Calculated properties

- Rb₃AsO₃ (No. 198): r2SCAN+SOC SOC-induced valence-band spin splitting 0.00 meV, magnitude of the conduction-band spin splitting 8 meV